First-principles data

Q: What does r2SCAN meta-GGA give for Sc2MoO6 in P42/mnm, tetragonal (temperature: 300, carriers: electrons, doping: 19)?
A: The effective polar phonon energy is 69 meV and the longitudinal modulus CL as entered in AMSET is 315 GPa.